[Boltzmann transport with scattering in proportion to the density of states (r2SCAN's bands fitted to HSE06's, with spin-orbit coupling)] Bi2S3Sb [P-3m1], temperature: 300, bands: hse06, doping: 20: Seebeck coefficient with 10²⁰ electrons per cm³ at 300 K, with scattering in proportion to the density of states = -99 μV/K, Seebeck coefficient with 10²⁰ holes per cm³ at 300 K, with scattering in proportion to the density of states = -125 μV/K